Computed values

When NaB3As in P-3m1, no. 164 is calculated with r2SCAN+rVV10, the unit cell volume is 138.2 Å³, the number of formula units Z is 2 and the volume per atom is 13.82 Å³. We ran r2SCAN+rVV10 on AlKHF3 in Cm, no. 8 and found that its unit cell volume (Z = 4) is 317.8 Å³. We ran r2SCAN on Bi4Pd15Sb in P4/mmm, no. 123 and found that its unit cell volume (Z = 1) is 341.4 Å³. We ran r2SCAN on AlLiH4 in Cmmm, no. 65 and found that its unit cell volume (12 atoms) is 103.0 Å³. When Mg2Cd2SeTe3 in R3m, no. 160 is calculated with MS1, the unit cell volume (hexagonal axes) is 786.4 Å³, the number of atoms in the cell is 24 and the volume per atom is 32.77 Å³. We ran HSE06 on Li2CsSeCl in I4mm, no. 107 and found that its unit cell volume (10 atoms) is 260.7 Å³. We ran r2SCAN+U+rVV10 on CrSrCs2Cl6 in I4/mmm, no. 139 and found that its unit cell volume is 604.8 Å³ and its number of atoms in the cell is 20. We ran PET-MAD-S 1.6 (machine-learned potential) on InAl5N6 in P2/m, no. 10 and found that its unit cell volume (Z = 1) is 108.2 Å³. We ran PBEsol on ZnAl4As4S in R3m and found that its unit cell volume (hexagonal axes) is 665.2 Å³, its number of atoms in the cell is 30 and its volume per atom is 22.17 Å³. When NbI3Br in Cm, no. 8 is calculated with r2SCAN+D4, the unit cell volume (Z = 8) is 1419 Å³ and the volume per atom is 35.48 Å³. We ran PBEsol on InSc6N7 in R-3m, no. 166 and found that its unit cell volume (hexagonal axes) is 478.3 Å³ and its number of atoms in the cell is 42. We ran MACE-MPA-0 (machine-learned potential) on InAu3 in Fmmm, no. 69 and found that its unit cell volume is 606.8 Å³ and its number of formula units Z is 8. When La4PTeSe2 in P2/m is calculated with r2SCAN+rVV10, the unit cell volume (8 atoms) is 235.4 Å³ and the volume per atom is 29.42 Å³. When BiPO4 in Cmcm, no. 63 is calculated with r2SCAN+rVV10, the unit cell volume is 317.0 Å³ and the number of atoms in the cell is 24. We ran MACE-MPA-0 (machine-learned potential) on Na4Br3Cl in Pm-3m and found that its unit cell volume is 213.0 Å³ and its number of formula units Z is 1. When layered hexagonal ScN is calculated with r2SCAN+rVV10, the unit cell volume is 53.70 Å³ and the number of formula units Z is 2. We ran r2SCAN on NiFe2Ti3Ge3 in Amm2, no. 38 and found that its unit cell volume (18 atoms) is 252.0 Å³. We ran r2SCAN+rVV10 on TiMgTe in P3m1, no. 156 and found that its unit cell volume is 574.1 Å³ and its number of formula units Z is 7. We ran r2SCANh on B2 PbS and found that its unit cell volume (2 atoms) is 47.98 Å³ and its volume per atom is 23.99 Å³. We ran r2SCAN on VMg2B5 in Cmcm, no. 63 and found that its unit cell volume is 295.0 Å³, its number of atoms in the cell is 32 and its volume per atom is 9.220 Å³. When TiZn2Sb in I-4m2 is calculated with MACE-MPA-0 (machine-learned potential), the unit cell volume (8 atoms) is 135.8 Å³. When Ba2OCl2 in Cmmm, no. 65 is calculated with PBEsol, the unit cell volume (10 atoms) is 271.8 Å³. When Al4Si4C7 in R-3m, no. 166 is calculated with r2SCAN, the unit cell volume (hexagonal axes, 45 atoms) is 488.2 Å³. We ran r2SCAN on Mo2PrKO8 in C2/c, no. 15 and found that its unit cell volume (Z = 4) is 685.4 Å³ and its volume per atom is 14.28 Å³. When VRh8 in I4/mmm is calculated with PBEsol, the unit cell volume is 241.1 Å³ and the number of atoms in the cell is 18. When SiC in P6_3/mmc, no. 194 is calculated with LDA, the unit cell volume (Z = 2) is 32.43 Å³ and the volume per atom is 8.107 Å³. We ran r2SCAN on Na6Zn(SO4)4·2H2O in P-1, no. 2 and found that its unit cell volume (Z = 1) is 370.6 Å³ and its volume per atom is 11.23 Å³. We ran r2SCAN on ScYF6 in P2_1/m, no. 11 and found that its unit cell volume is 915.2 Å³ and its number of formula units Z is 10. When Al4SiC4 in Pnma, no. 62 is calculated with r2SCAN+rVV10, the unit cell volume (Z = 4) is 401.0 Å³. When AlGa2AsSe3 in Cm, no. 8 is calculated with r2SCAN+D3(BJ)-ATM, the unit cell volume is 338.4 Å³ and the number of formula units Z is 2. We ran r2SCAN on MgLi2Br2Cl2 in Cmmm, no. 65 and found that its unit cell volume is 301.1 Å³ and its number of formula units Z is 2. When NiLuGe2 in Immm, no. 71 is calculated with r2SCAN, the unit cell volume (Z = 8) is 538.2 Å³ and the volume per atom is 16.82 Å³.